Calculated properties

formula, symmetry, method, largest persistent d-electron local moment in the paramagnet [Bohr magnetons], largest instantaneous d-shell magnetic moment [Bohr magnetons], quasiparticle mass renormalisation
monoclinic MnFe, C2/m, PBEsol+DMFT, 0.383, 2.073, 1.498